tetragonal TiHfPb<sub>2</sub>O<sub>6</sub> (I4mm, No. 107) by r²SCAN+U -> unit cell volume 267.4 Å³, number of formula units Z 2
orthorhombic TaSbO<sub>5</sub> (Cmmm, No. 65) by DFT-PBE -> conventional cell volume (Z = 4) 394.1 Å³
cubic Hf<sub>6</sub>ScN<sub>8</sub> (Fm-3m, No. 225) by r²SCAN+rVV10 -> volume of the unit cell 717.0 Å³, number of formula units Z 4
orthorhombic V<sub>3</sub>O<sub>2</sub>F<sub>4</sub> (Pmn2<sub>1</sub>, No. 31) by PET-OMat-S (machine-learned potential) -> volume of the conventional unit cell (Z = 2) 218.1 Å³, volume per atom 12.12 Å³
rhombohedral HgSbSe<sub>2</sub> (R-3m, No. 166) by DFT-PBE -> unit cell volume (hexagonal axes, Z = 3) 318.7 Å³
Mg4RhPdGe2 (P-6m2) by DFT-r2SCAN -> cell volume V (8 atoms) 139.8 Å³, volume per atom 17.48 Å³
orthorhombic Fe<sub>8</sub>HfSi<sub>4</sub> (Immm, No. 71) by DFT-r2SCAN -> unit cell volume (Z = 2) 323.4 Å³
monoclinic NbCa<sub>5</sub>O<sub>6</sub> (C2/m, No. 12) by DFT-PBEsol -> unit-cell volume 305.5 Å³, number of formula units Z 2
tetragonal In<sub>4</sub>CuPt (I422, No. 97) by DFT-PBEsol -> unit cell volume 233.8 Å³, number of atoms in the cell 12
TiVCrN3 (P-3m1) by DFT (LDA) -> unit cell volume (Z = 2) 102.2 Å³
monoclinic Zn<sub>4</sub>SbP<sub>3</sub>Cl<sub>4</sub> (Cm, No. 8) by rev-vdW-DF2 -> unit cell volume 564.4 Å³, number of formula units Z 2, volume per atom 23.52 Å³
SnCl3 (P-31m) by DFT (LDA) -> conventional cell volume 201.7 Å³, number of atoms in the cell 8
tetragonal IrRu<sub>4</sub>Ti<sub>5</sub> (P4/mmm, No. 123) by DFT-r2SCAN -> conventional cell volume (Z = 1) 144.8 Å³
chalcostibite copper antimony disulfide by r²SCAN+D3(BJ) -> unit cell volume 326.6 Å³, number of formula units Z 4
monoclinic CoMnGe<sub>2</sub> (C2/m, No. 12) by MACE-MPA-0 (machine-learned potential) -> cell volume 218.3 Å³, number of formula units Z 4
rhombohedral Ni<sub>2</sub>ZrTbSb<sub>2</sub> (R3m, No. 160) by DFT-r2SCAN -> unit cell volume (hexagonal axes, Z = 3) 361.1 Å³, volume per atom 20.06 Å³